Computed values

ScGe (Cmcm)
functional: PBEsol+SOC
average DOS within approximately ±0.2 eV of the Fermi level: 0.499 states/eV per atom

tetragonal Al3AgPtRh (P4mm), lattice fixed to that of RhPtNiAl3
functional: GGA-PBE
average DOS within approximately ±0.2 eV of the Fermi level: 0.361 states/eV per atom

rhombohedral Nb2Ta2ZrN5 (R3m)
functional: GGA-PBEsol
remark: doubtful
average DOS within approximately ±0.2 eV of the Fermi level: 0.455 states/eV per atom

hexagonal In2AgNi3 (P-6m2)
functional: r²SCAN
average DOS within approximately ±0.2 eV of the Fermi level: 0.550 states/eV per atom
unscreened plasma energy averaged over polarisation directions: 4.137 eV
in-plane Drude plasma frequency: 3.774 eV
Drude ħω_p (c-axis component): 4.782 eV
orientationally averaged ρλ figure of merit: 13.72 10⁻¹⁶ Ω m²
in-plane ρλ product: 15.16 10⁻¹⁶ Ω m²